Mg2CdSe3 (Cc), at 300 K | r²SCAN+rVV10 | lattice thermal conductivity along the a axis: 5.7 W/(m K) | κL along b: 5.0 W/(m K) | c-axis lattice thermal conductivity: 5.5 W/(m K)